tetragonal AlRh<sub>4</sub>Fe<sub>2</sub>Mg (P4/mmm, No. 123); r²SCAN; magnetisation μ<sub>0M</sub> 0.97 T; spin polarization ratio at the Fermi level 71 %
Li2PdNpO6 (R3); r²SCAN; magnetisation μ<sub>0M</sub> 0.11 T
Eu3NbN4 (Fmm2); r²SCAN; magnetisation μ<sub>0M</sub> 1.86 T; spin polarization ratio at the Fermi level 100 %
cubic GaNiV<sub>6</sub> (Pm-3, No. 200); r²SCAN; magnetisation μ<sub>0M</sub> 0.32 T; spin polarization ratio at the Fermi level 40 %
Ti2Co2RhIrSi2 (P-4m2); r²SCAN; magnetisation μ<sub>0M</sub> 0.45 T; spin polarization ratio at the Fermi level 100 %
orthorhombic MoZnCsF<sub>6</sub> (Imma, No. 74); r2SCAN+U; magnetisation μ<sub>0M</sub> 0.23 T
tetragonal AlPd<sub>2</sub>Y<sub>5</sub> (I4/mcm, No. 140); r²SCAN; magnetisation μ<sub>0M</sub> 0.041 T; spin polarization ratio at the Fermi level 2 %
cubic Ir<sub>3</sub>Cr (Pm-3m, No. 221); r²SCAN; magnetisation μ<sub>0M</sub> 0.28 T; absolute spin polarisation at the Fermi level 46 %; energy by which FM order is favored over the best competing order 97 meV per magnetic atom
monoclinic TiLaSi<sub>2</sub>O<sub>7</sub> (C2, No. 5); r2SCAN+U; magnetisation μ<sub>0M</sub> 0.085 T
tetragonal Ir<sub>12</sub>Co<sub>3</sub>Cr (P4/mmm, No. 123); r²SCAN; magnetisation μ<sub>0M</sub> 0.077 T; spin polarization ratio at the Fermi level -12 %
tetragonal Ni<sub>15</sub>CrGe<sub>4</sub> (P4/mmm, No. 123); r²SCAN; magnetisation μ<sub>0M</sub> 0.087 T; spin polarization ratio at the Fermi level 41 %
rhombohedral PuSc<sub>6</sub>O<sub>12</sub> (R-3, No. 148); r2SCAN+U; magnetisation μ<sub>0M</sub> 0.10 T